MoSi₂(001) on rhombohedral CuAlO₂(011̄2) by r2SCAN+rVV10 -> shortest nearest-neighbour distance across the interface 1.72 Å, interfacial dipole 0.464 eV
P42/mnm IrO2(101) on Fm-3m PbS(110) by r2SCAN+rVV10 -> shortest nearest-neighbour distance across the interface 2.30 Å, interfacial dipole 1.04 eV
KrF₂(112) on Pb₂ZrTiO₆(100) [perovskite (110)] by r2SCAN+rVV10 -> shortest nearest-neighbour distance across the interface 1.97 Å
Pm-3m MgAu(110) on P-43m Cu3NbS4(110) by r2SCAN+rVV10 -> shortest nearest-neighbour distance across the interface 2.48 Å
LuMg(100) on MgS(100) by r2SCAN+rVV10 -> shortest nearest-neighbour distance across the interface 2.61 Å, interfacial dipole 0.145 eV
PtSn(101̄0) on cubic ZnS(100) by r2SCAN+rVV10 -> shortest nearest-neighbour distance across the interface 2.55 Å, interfacial dipole 0.00273 eV
Ta₃B₂(100) on SiB₃(100) by r2SCAN+rVV10 -> shortest nearest-neighbour distance across the interface 1.76 Å, interfacial dipole -1.12 eV
TiN(100) on ScF₃(100) by r2SCAN+rVV10 -> shortest nearest-neighbour distance across the interface 2.08 Å, interfacial dipole -1.43 eV
Fd-3m NdPt2(100) on I-42m Cu2ZnGeS4(001) by r2SCAN+rVV10 -> shortest nearest-neighbour distance across the interface 2.48 Å, interfacial dipole -1.25 eV
Fe(100) on hexagonal Si₃N₄(101̄0) by r2SCAN+rVV10 -> shortest nearest-neighbour distance across the interface 1.91 Å, interfacial dipole -2.18 eV
Nb₅Te₄(100) on InGaSb₂(112) [zincblende (110)] by r2SCAN+rVV10 -> shortest nearest-neighbour distance across the interface 2.85 Å, interfacial dipole -0.29 eV
NbAs(001) on BAs(110) by r2SCAN+rVV10 -> shortest nearest-neighbour distance across the interface 2.16 Å
TiN(100) on CdAs₂(110) by r2SCAN+rVV10 -> shortest nearest-neighbour distance across the interface 2.29 Å, interfacial dipole -0.869 eV
LaPb₃(111) on CdBr₂(0001) [4H polytype] by r2SCAN+rVV10 -> shortest nearest-neighbour distance across the interface 3.29 Å, interfacial dipole -0.28 eV
PrCd(100) on Cu₂HgGeS₄(001) by r2SCAN+rVV10 -> shortest nearest-neighbour distance across the interface 2.85 Å, interfacial dipole -2.06 eV
ScGe₂(010) on cubic C(100) by r2SCAN+rVV10 -> shortest nearest-neighbour distance across the interface 1.99 Å
Sb₂Te(0001) on AlGa₃N₄(010) [wurtzite (11-20)] by r2SCAN+rVV10 -> shortest nearest-neighbour distance across the interface 2.29 Å, interfacial dipole -0.387 eV
PdF₄(010) on monoclinic ZrO₂(110) by r2SCAN+rVV10 -> shortest nearest-neighbour distance across the interface 2.14 Å
cubic C(100) on La₃TaO₇(100) by r2SCAN+rVV10 -> shortest nearest-neighbour distance across the interface 2.99 Å
SiO₂(100) [I4̄2d] on AlInAs₂(100) [zincblende (110)] by r2SCAN+rVV10 -> shortest nearest-neighbour distance across the interface 1.73 Å
Ti₅Si₄(001) on Ca₄Bi₂O(001) by r2SCAN+rVV10 -> shortest nearest-neighbour distance across the interface 2.77 Å, interfacial dipole -0.0790 eV
MoSi₂(001) on BaTiSi₃O₉(0001) by r2SCAN+rVV10 -> shortest nearest-neighbour distance across the interface 1.64 Å, interfacial dipole -1.17 eV
Cr₃C₂(100) on Pb₂ZrTiO₆(110) [perovskite (100)] by r2SCAN+rVV10 -> shortest nearest-neighbour distance across the interface 1.93 Å, interfacial dipole 0.87 eV
Ti(101̄1) on ZnSe(110) by r2SCAN+rVV10 -> shortest nearest-neighbour distance across the interface 2.46 Å, interfacial dipole 0.03 eV